Computed values

Calculations on lithium nickel copper germanide (Li$_{3}$NiCu$_{5}$Ge$_{3}$) (P3m1, No. 156) with r²SCAN yield a density of 7.00 g/cm³, an energy above competing phases of 27 meV/atom, a cohesive energy of 3.56 eV/atom and a states at Fermi level of 0.26 per eV per atom.
Calculations on chromium zirconium sulfide (Cr$_{3}$ZrS$_{6}$) (C2/m, No. 12) with r²SCAN yield a density of 3.88 g/cm³, an energy above competing phases of 76 meV/atom and a cohesive energy of 4.56 eV/atom.
Calculations on intermetallic YMnTl (P$\bar{6}$2m, No. 189) with r²SCAN yield a density of 8.10 g/cm³, an energy above competing phases of 37 meV/atom, a cohesive energy of 3.44 eV/atom and a states at Fermi level of 0.19 per eV per atom.
Calculations on Ag2Fe4Se2S5 (C2) with r²SCAN yield a density of 4.42 g/cm³, an energy above competing phases of 32 meV/atom and a cohesive energy of 3.82 eV/atom.
With r²SCAN, we obtain for lithium nickel copper germanide (Li$_{2}$Ni$_{3}$CuGe$_{2}$) (P$\bar{4}$m2, No. 115) a density of 7.27 g/cm³, a cohesive energy of 3.87 eV/atom and a states at Fermi level of 0.49 per eV per atom.
With r²SCAN, we obtain for TiSi2O6 (C2/c) a density of 3.17 g/cm³ and a cohesive energy of 6.55 eV/atom.
Calculations on PbZnTe2 (P3m1) with r²SCAN+rVV10 yield a density of 6.84 g/cm³, an energy above competing phases of 74 meV/atom and a cohesive energy of 2.89 eV/atom.
With r²SCAN, we obtain for W$_{9}$O$_{25}$Cl$_{4}$ (Amm2, No. 38) a density of 5.99 g/cm³, an energy above competing phases of 5 meV/atom and a cohesive energy of 6.06 eV/atom.
With r²SCAN, we obtain for intermetallic NbRhIr$_{2}$ (P4/mmm, No. 123) a density of 16.39 g/cm³, an energy above competing phases of -3 meV/atom, a cohesive energy of 7.18 eV/atom and a states at Fermi level of 0.37 per eV per atom.
Calculations on KInP$_{2}$S$_{7}$ (C2, No. 5) with r²SCAN yield a density of 2.59 g/cm³, an energy above competing phases of -8 meV/atom and a cohesive energy of 3.43 eV/atom. Experiment gives KInP2S7 (phase not stated) a density of 2.686 g/cm³ (single crystal, calculated from X-ray cell).
With optB86b-vdW, we obtain for LuTiO$_{3}$Br (C2/m, No. 12) a density of 6.41 g/cm³.
With r²SCAN, we obtain for potassium lithium niobium oxide (K$_{4}$LiNb$_{3}$O$_{10}$) (Cm, No. 8) a density of 3.80 g/cm³ and a cohesive energy of 5.47 eV/atom.